Calculated properties

K₂UI₂Cl₄ (C2/m) by r2SCAN+U => theoretical band gap 1.56 eV